Calculated properties

Ca-Bi compound Ca2Bi3 in Immm by r2SCAN+rVV10 => unit-cell volume 318.2 Å³, number of formula units Z 2, volume per atom 31.82 Å³
yttrium hafnium nitride (YHf4N4) in I4/m by r²SCAN => unit-cell volume (18 atoms) 242.8 Å³, volume per atom 13.49 Å³
TaNb3P4 in C2 by PET-OMAD-S (machine-learned potential) => unit-cell volume 248.6 Å³, number of formula units Z 2
Bi2I2OS in P-4m2 by PBE+D3(BJ) => unit-cell volume 160.3 Å³, number of formula units Z 1, volume per atom 26.72 Å³
Al7As3P4 in R3m by GGA-PBE => unit-cell volume (hexagonal axes, 42 atoms) 922.7 Å³, volume per atom 21.97 Å³
rubidium lithium oxide (RbLi5O6) in Imm2 by r²SCAN => unit-cell volume (24 atoms) 270.8 Å³
titanium nitride (TiN) by LAK => unit-cell volume (8 atoms) 78.26 Å³
potassium cobalt tungsten nitride (K4Co2W2N7) in P-1 by r²SCAN => unit-cell volume (30 atoms) 532.2 Å³
scandium indium aluminum sulfide (Sc7In24AlS48) in R3 by r2SCANh => unit-cell volume (hexagonal axes) 5220 Å³, number of formula units Z 3, volume per atom 21.75 Å³
barium yttrium copper oxide (Ba10Y5Cu15O34) in P-1 by r²SCAN => unit-cell volume 867.8 Å³, number of formula units Z 1, volume per atom 13.56 Å³
Hf3S4Se2 in Cm by rVV10 => unit-cell volume (Z = 2) 428.4 Å³, volume per atom 23.80 Å³
Hf8Ru2CoRh in I4/mmm by GGA-PBEsol => unit-cell volume (24 atoms) 429.2 Å³
GeNa2O6W in R-3 by r²SCAN => unit-cell volume (hexagonal axes, Z = 3) 315.3 Å³, volume per atom 10.51 Å³
As2La3O4Rh2 in I4/mmm by r²SCAN => unit-cell volume (Z = 2) 399.1 Å³
titanium niobium vanadium nitride (Ti2Nb2VN5) in R3m by r²SCAN => unit-cell volume (hexagonal axes, Z = 3) 298.4 Å³
Sr-Zn compound SrZn5 in P6/mmm by r2SCAN+rVV10 => unit-cell volume 107.2 Å³, number of atoms in the cell 6
potassium beryllium phosphate (KBePO4) in P31c by r²SCAN => unit-cell volume 172.1 Å³, number of formula units Z 2
Sr-Mg-Ni compound SrMg2Ni in Cmcm by BEEF-vdW => unit-cell volume 393.0 Å³, number of formula units Z 4
Fe-Ni compound FeNi4 in I4/m by MACE-MPA-0 (machine-learned potential) => unit-cell volume 111.2 Å³, number of formula units Z 2
praseodymium zinc oxide (Pr2ZnO4) in I4/mmm by CHGNet 0.3.0 (machine-learned potential) => unit-cell volume 204.3 Å³, number of atoms in the cell 14, volume per atom 14.59 Å³
In2Ge in P-3m1 by GGA-PBEsol => unit-cell volume 1700 Å³, number of formula units Z 22
CO6SiSr2 in R32 by GGA-PBE => unit-cell volume (hexagonal axes, 30 atoms) 473.6 Å³
titanium vanadium germanide (TiVGe) in Pmm2 by GGA-PBEsol => unit-cell volume 87.87 Å³, number of atoms in the cell 6
Ti-Mo-Sn compound Ti2MoSn in Cmcm by r²SCAN => unit-cell volume 274.1 Å³, number of formula units Z 4
Ca-Pd-Al compound Ca8Pd2Al in C2/m by r²SCAN => unit-cell volume (22 atoms) 684.9 Å³
CN2Nb2Ti in I4mm by PET-OMat-S (machine-learned potential) => unit-cell volume (Z = 2) 129.6 Å³
BaSrHf2O6 in I-42m by GGA-PBEsol => unit-cell volume (20 atoms) 278.1 Å³, volume per atom 13.91 Å³
Pb2Sn2Se2TeS in Cm by r²SCAN => unit-cell volume 469.5 Å³, number of atoms in the cell 16
Li2PrSb2 in P-3m1 by r2SCAN+rVV10 => unit-cell volume 134.8 Å³, number of formula units Z 1
Co-Al-Fe compound Co4Al3Fe in Im-3m by SevenNet-0 (machine-learned potential) => unit-cell volume (16 atoms) 189.4 Å³, volume per atom 11.84 Å³
Ti-Nb compound TiNb in Pmm2 by PET-MAD-S 1.6 (machine-learned potential) => unit-cell volume (Z = 3) 106.1 Å³, volume per atom 17.69 Å³
potassium cadmium trichloride (KCdCl3) in Pm-3m by optB88-vdW => unit-cell volume (Z = 1) 143.1 Å³